First-principles data

[Stillinger-Weber (force field)] Cd2Hg4S3Se3 (#8): cell volume (24 atoms) = 635.1 Å³
[DFT-r2SCAN] Li2TiWO6 (#7): cell volume = 207.4 Å³, number of atoms in the cell = 20
[DFT-r2SCAN] Y2MgZn3Ga4 (P-4m2): cell volume = 186.4 Å³, number of formula units Z = 1
[r²SCAN+rVV10] Sr4Ni11O25 (#2): unit cell volume = 912.8 Å³, number of atoms in the cell = 80
[PET-MAD-S 1.6 (machine-learned potential)] BaRaSr4S6 (#12): cell volume = 715.4 Å³, number of formula units Z = 2
[r²SCAN+rVV10] LaRh2Ge2 (#139): unit cell volume = 185.5 Å³, number of formula units Z = 2
[HISS] Zn2Si (#166): conventional cell volume (hexagonal axes, Z = 6) = 296.0 Å³
[r²SCAN+D3(BJ)-ATM] La2LuScO6 (#187): unit cell volume (10 atoms) = 192.1 Å³